{"compound": "monoclinic strontium metaniobate", "system": "substitutional F impurity at the O site (F_O), Wyck. 4e, frac. coords [0.25, 0.14, 0.37]", "method": "r²SCAN with HSE06 band edges", "remark": "further charges may be stable", "(0/1+) level relative to the valence band maximum [eV]": 4.08}
{"compound": "alpha-alumina", "space_group": "R3̄c", "system": "C interstitial defect (Cᵢ)", "method": "r²SCAN with HSE06 band edges", "remark": "further charges may be stable", "(1-/0) level relative to the valence band maximum [eV]": 4.89, "(1-/0) level's depth below the conduction band minimum [eV]": 3.20, "(2-/1-) level relative to the valence band maximum [eV]": 5.61, "(2-/1-) level's depth below the conduction band minimum [eV]": 2.48}